[r2SCAN meta-GGA] La2NiPd3Ga2 in P3m1: reflectance at a wavelength of 450 nm = 43 %, reflectance at a wavelength of 550 nm = 49 %, reflectance at a wavelength of 633 nm = 47 %, reflectance at a wavelength of 650 nm = 48 %
[r2SCAN meta-GGA] CuHg2AlS4 in I-4: C33 = 86.13 GPa, C44 = 33.35 GPa, VRH Poisson's ratio = 0.349, polycrystalline longitudinal elastic wave velocity vl = 4.181 km/s, polycrystalline shear wave velocity = 2.015 km/s, Debye temperature (elastic) = 241.2 K
[r2SCAN meta-GGA] Li2HgPdF8 in Cmmm: energy above the convex hull = 49 meV per atom, cohesion energy = 3.30 eV per atom, ρ_calc = 5.27 g/cm³, E_form (SOC) = -2.074 eV per atom
[r2SCAN meta-GGA] SrAg3Ga9 in C2/m: Ga–Ga nearest-neighbor distance = 2.64 Å, nearest-neighbour bond length d(Ag–Ga) = 2.71 Å, nearest-neighbour bond length d(Sr–Ga) = 3.29 Å
[r²SCAN+rVV10] C14H32B2MnO18 in P-1: energy above the convex hull = 99 meV per atom, cohesion energy = 4.58 eV per atom, ρ_calc = 1.63 g/cm³
[r²SCAN+rVV10 shifted to the HSE06 gap] Ba2SrBi2 in P-3m1: refractive index at 589 nm (E ⊥ c) = 3.81, n (E ∥ c, λ = 589 nm) = 3.99
[r²SCAN+rVV10] LiTlSm2S4 in Cmcm: mh* along a = 0.53 m0, effective hole mass parallel to b = 1.0 m0, hole mass parallel to the c-axis = 2.6 m0
[r²SCAN with HSE06 band edges] 2H-copper aluminum oxide in P63/mmc, hydrogen interstitial (H_i), in the growth that favours it most: energy of formation for net charge 0 with the electron chemical potential at the VBM = 1.83 eV, energy of formation for net charge -1 with the electron chemical potential at the VBM = 4.30 eV
[PET-OMat (a learned potential that was trained on PBE), at its own relaxed structure and not DFT's] Heusler Ni2TiIn: mean atomic volume = 14.3 Å^3/atom
[PET-OMat-S (machine-learned potential)] WC-type NbN in P-6m2, -3% biaxial strain in the (10-10) plane, other dimensions held: ΔE vs. the undeformed cell = 55.00 meV per atom, avg. in-plane stress (+ = tension) = -28.36 GPa
[PBEsol, at the ground state's structure] Sr2LaAlO5 in P21/c: predicted Ce³⁺ 5d level position below the host CBM = 0.59 eV
[MACE-MPA-0 (machine-learned potential)] LuSc2N in R-3m: mean atomic volume = 19.6 Å^3/atom